{"compound": "BeZnSe2", "space_group": "No. 115", "method": "r2SCAN+rVV10", "unit cell volume (Z = 1) [Å³]": 78.64}
{"compound": "ZnBaPF", "space_group": "No. 129", "method": "DFT-r2SCAN", "unit cell volume [Å³]": 162.9, "number of formula units Z": 2, "volume per atom [Å³]": 20.36}
{"compound": "VPt", "space_group": "P4/mmm", "method": "SevenNet-l3i5 (machine-learned potential)", "unit cell volume (Z = 1) [Å³]": 28.63}
{"compound": "SnPbSr2O6", "space_group": "No. 14", "method": "DFT-r2SCAN", "unit cell volume (Z = 2) [Å³]": 280.1}
{"compound": "Y3As2Se", "space_group": "No. 71", "method": "DFT-r2SCAN", "unit cell volume (12 atoms) [Å³]": 292.9, "volume per atom [Å³]": 24.41}
{"compound": "ZnSiSbAs", "space_group": "No. 24", "method": "DFT (LDA)", "unit cell volume [Å³]": 378.5, "number of atoms in the cell": 16, "volume per atom [Å³]": 23.66}
{"compound": "Na4BrCl3", "space_group": "Pm-3m", "method": "r2SCAN+D3(BJ)", "unit cell volume [Å³]": 179.8, "number of formula units Z": 1}
{"compound": "MoWLa2N6", "space_group": "No. 25", "method": "DFT-PBE", "unit cell volume [Å³]": 139.1, "number of formula units Z": 1, "volume per atom [Å³]": 13.91}